Simulation summary

At the r2SCAN+rVV10 level, MnHfTe4 (P2/m) shows a 11 component of the elastic stiffness tensor in Voigt notation of 68.8 GPa, a 12 component of the elastic stiffness tensor in Voigt notation of 17.1 GPa, a 13 component of the elastic stiffness tensor in Voigt notation of 20.2 GPa, a 22 component of the elastic stiffness tensor in Voigt notation of 74.3 GPa, a 23 component of the elastic stiffness tensor in Voigt notation of 19.9 GPa and a 33 component of the elastic stiffness tensor in Voigt notation of 30.1 GPa.

At the DFT (r2SCAN) level, tripotassium hydrogen diselenate (K₃HSe₂O₈) (C2/c, monoclinic) shows a 11 component of the elastic stiffness tensor in Voigt notation of 47.8 GPa, a 12 component of the elastic stiffness tensor in Voigt notation of 12.6 GPa, a 13 component of the elastic stiffness tensor in Voigt notation of 17.2 GPa, a 22 component of the elastic stiffness tensor in Voigt notation of 40.8 GPa, a 23 component of the elastic stiffness tensor in Voigt notation of 21.5 GPa and a 33 component of the elastic stiffness tensor in Voigt notation of 47.7 GPa.

According to DFT (r2SCAN), Sc2ZrSn (P4/mmm) has a 11 component of the elastic stiffness tensor in Voigt notation of 105 GPa, a 12 component of the elastic stiffness tensor in Voigt notation of 62.5 GPa, a 13 component of the elastic stiffness tensor in Voigt notation of 63.4 GPa, a 33 component of the elastic stiffness tensor in Voigt notation of 114 GPa, a 44 component of the elastic stiffness tensor in Voigt notation of 62.2 GPa and a 66 component of the elastic stiffness tensor in Voigt notation of 67.4 GPa.

According to DFT (r2SCAN), Ta₆MoCr (I4/mmm, tetragonal) has a 11 component of the elastic stiffness tensor in Voigt notation of 284 GPa, a 12 component of the elastic stiffness tensor in Voigt notation of 145 GPa, a 13 component of the elastic stiffness tensor in Voigt notation of 151 GPa, a 33 component of the elastic stiffness tensor in Voigt notation of 292 GPa, a 44 component of the elastic stiffness tensor in Voigt notation of 76.0 GPa and a 66 component of the elastic stiffness tensor in Voigt notation of 71.3 GPa.

According to r2SCAN+rVV10, Ti₂Se₉ (P-1, triclinic) has a 11 component of the elastic stiffness tensor in Voigt notation of 41.3 GPa, a 12 component of the elastic stiffness tensor in Voigt notation of 11.8 GPa, a 13 component of the elastic stiffness tensor in Voigt notation of 14.8 GPa, a 22 component of the elastic stiffness tensor in Voigt notation of 32.3 GPa, a 23 component of the elastic stiffness tensor in Voigt notation of 18.0 GPa and a 33 component of the elastic stiffness tensor in Voigt notation of 37.9 GPa.

At the r2SCAN+U level, Na2FeIrO6 (Cm) shows a 11 component of the elastic stiffness tensor in Voigt notation of 225 GPa, a 12 component of the elastic stiffness tensor in Voigt notation of 75.0 GPa, a 13 component of the elastic stiffness tensor in Voigt notation of 92.8 GPa, a 22 component of the elastic stiffness tensor in Voigt notation of 242 GPa, a 23 component of the elastic stiffness tensor in Voigt notation of 94.5 GPa and a 33 component of the elastic stiffness tensor in Voigt notation of 229 GPa.

At the DFT (r2SCAN) level, Na₃BN₂ (P2₁/c, monoclinic) shows a 46 component of the elastic stiffness tensor in Voigt notation of 4.9 GPa.

At the r2SCAN+U level, Ba2CaCuV2F14 (C2/c) shows a 11 component of the elastic stiffness tensor in Voigt notation of 90.1 GPa, a 12 component of the elastic stiffness tensor in Voigt notation of 45.1 GPa, a 13 component of the elastic stiffness tensor in Voigt notation of 28.1 GPa, a 22 component of the elastic stiffness tensor in Voigt notation of 100 GPa, a 23 component of the elastic stiffness tensor in Voigt notation of 36.3 GPa and a 33 component of the elastic stiffness tensor in Voigt notation of 106 GPa.